Computed values

crystal & space group & functional & result \\
\hline
Ge(BF4)2 & C2, monoclinic & r2SCAN+rVV10 and r2SCAN & electron Fröhlich coupling constant 8.63; αh 15.3; average ħω_LO 47 meV \\
V2O5 & C2/m, monoclinic & r2SCAN+rVV10 and r2SCAN & electron Fröhlich coupling constant 2.54; electron-polaron binding energy Eb 241 meV; αh 3.00; Eb (hole polaron) 294 meV; average ħω_LO 92 meV \\